SnNBr [R3̄m, no. 166] was studied in r2SCAN+rVV10, where its unit-cell volume (hexagonal axes) equals 338.2 Å³ and its number of formula units Z equals 6. Within PBE, CuCrAsI [R3m, no. 160] is found to have a unit-cell volume (hexagonal axes) of 274.5 Å³ and a number of atoms in the cell of 12. GaAl₄As₅ [I4̄, no. 82] was studied in r²SCAN, where its unit cell volume equals 457.2 Å³, its number of formula units Z equals 2 and its volume per atom equals 22.86 Å³. PdNi₄ [I4/mmm, no. 139] was studied in MEAM (force field), where its unit cell volume (10 atoms) equals 118.2 Å³. Within PBEsol, ZrCu₄Ga [F4̄3m, no. 216] is found to have a conventional cell volume (Z = 4) of 325.0 Å³. KCN [Pmmn] was studied in HSE06+D3, where its unit cell volume equals 130.6 Å³ and its number of formula units Z equals 2. Tl₂HgUCl₆ [P1, no. 1] was studied in r2SCAN+U, where its cell volume V (10 atoms) equals 376.8 Å³. Li₂TlAsO₄ [I4̄2m, no. 121] was studied in HISS+SOC, where its unit-cell volume equals 212.1 Å³ and its number of atoms in the cell equals 16. Within PBE, dicesium manganese tetrachloride [I4/mmm, no. 139] is found to have a cell volume (14 atoms) of 459.3 Å³ and a volume per atom of 32.81 Å³. Within rVV10, Pb₃Cl₂Br₄ [P3̄m1, no. 164] is found to have a unit-cell volume of 303.1 Å³ and a number of atoms in the cell of 9. Within PET-OMAD-S (machine-learned potential), AlSb [P63/mmc] is found to have a unit-cell volume (4 atoms) of 92.27 Å³. CuTl₂PSe₂ [I4̄m2, no. 119] was studied in vdW-DF3-opt1, where its volume of the unit cell equals 314.2 Å³, its number of formula units Z equals 2 and its volume per atom equals 26.19 Å³. MnZn₂As₂ [Ima2, no. 46] was studied in r²SCAN, where its cell volume equals 798.8 Å³, its number of atoms in the cell equals 40 and its volume per atom equals 19.97 Å³. Within PBEsol, Rb2SeCl4I2 [I4/mmm] is found to have a unit cell volume (18 atoms) of 573.6 Å³. YRhZn [Cmcm, no. 63] was studied in BEEF-vdW, where its volume of the unit cell (Z = 4) equals 232.7 Å³. Within r²SCAN, Ag12SnSb3 [Fmm2] is found to have a cell volume of 1234 Å³, a number of atoms in the cell of 64 and a volume per atom of 19.29 Å³. Within r²SCAN, Lu₃Ru₂Zn₄ [C2/m, no. 12] is found to have a cell volume of 322.8 Å³ and a number of formula units Z of 2. LuSc₃Au₄Sn₄ [P4̄3m, no. 215] was studied in r2SCAN+rVV10, where its unit cell volume (Z = 1) equals 271.3 Å³ and its volume per atom equals 22.61 Å³. HfZr₂Se₄S₂ [P3̄m1, no. 164] was studied in r2SCAN+rVV10, where its unit-cell volume (9 atoms) equals 220.9 Å³. Within PBEsol, Pr₂₃Os₇Tl₄ [P6₃mc, no. 186] is found to have a conventional cell volume (Z = 2) of 1926 Å³. ScV₃N₄ [Cmmm, no. 65] was studied in r²SCAN, where its cell volume equals 146.8 Å³ and its number of atoms in the cell equals 16. Within PBEsol, CaMgLa₄Zn₆ [I4/mmm, no. 139] is found to have a cell volume (Z = 2) of 567.4 Å³ and a volume per atom of 23.64 Å³. TiHfCAs [P6₃mc, no. 186] was studied in HSE12+SOC, where its unit-cell volume (8 atoms) equals 115.1 Å³. Ti8Ta24CuHg7 [P4mm] was studied in r²SCAN, where its unit cell volume equals 720.4 Å³, its number of formula units Z equals 1 and its volume per atom equals 18.01 Å³. La₂AuSi₃ [P6̄m2, no. 187] was studied in r²SCAN, where its volume of the unit cell (Z = 1) equals 135.9 Å³ and its volume per atom equals 22.65 Å³. Within r²SCAN, TaFe₂Rh [P4mm, no. 99] is found to have a volume of the unit cell of 219.4 Å³ and a number of formula units Z of 4. LiCoN [Pnma, no. 62] was studied in r²SCAN, where its volume of the unit cell equals 120.8 Å³ and its number of formula units Z equals 4. Within r2SCAN+D3(BJ), PuNTe [P4/nmm, no. 129] is found to have a volume of the conventional unit cell (Z = 2) of 115.0 Å³ and a volume per atom of 19.17 Å³. Within PET-OMat-S+D3(BJ) (machine-learned potential), VNbO₅ [Pm, no. 6] is found to have a unit-cell volume of 87.92 Å³ and a number of formula units Z of 1. Within r²SCAN, CoBe₃Al₂ [Pmna, no. 53] is found to have a conventional cell volume (12 atoms) of 123.5 Å³ and a volume per atom of 10.29 Å³. Within MACE-MPA-0 (machine-learned potential), GdIn₂ [P6/mmm, no. 191] is found to have a unit cell volume (3 atoms) of 78.80 Å³. Sn₄GeSi₃ [R3m, no. 160] was studied in r²SCAN, where its cell volume (hexagonal axes, 24 atoms) equals 661.1 Å³.